Simulation summary

r²SCAN+U gives magnesiochromite (MgCr2O4) an energy separation to the next valence band of the same spin of 0.00 eV.
DFT-r2SCAN gives CaRuF5 (space group C2/c) an energy separation to the next valence band of the same spin of 0.00 eV.
DFT-r2SCAN predicts that Sr2GaOsO6 (space group Fm-3m) has an energy separation to the next valence band of the same spin of 0.44 eV.
r²SCAN+U gives ZnFeSiO4·H2O (space group Cc) an energy separation to the next valence band of the same spin of 0.08 eV.
r²SCAN+U+rVV10 gives TlMoBr6 (space group P-1) an energy separation to the next valence band of the same spin of 0.00 eV.
DFT-r2SCAN gives KMnVS3 (space group Cmcm) an energy separation to the next valence band of the same spin of 0.39 eV.
DFT-r2SCAN predicts that CmTaO4 (space group C2/c) has an energy separation to the next valence band of the same spin of 0.10 eV.
r²SCAN+U predicts that Na2LiMnCl6 (space group P1) has an energy separation to the next valence band of the same spin of 0.52 eV and an absolute VBM↑–VBM↓ separation of 0.56 eV.